Within PET-MAD-S 1.6 (machine-learned potential), GeNb2SiTa (No. 65) (periodic 2/2 multilayer) is found to have an energy of formation of -0.59 eV per atom.
Within r2SCAN+rVV10, the hexagonal Ni3N(0001)/tetragonal Ca4As2O(101) interface is found to have a shortest distance across of 2.38 Å and an interface dipole of 3.12 eV.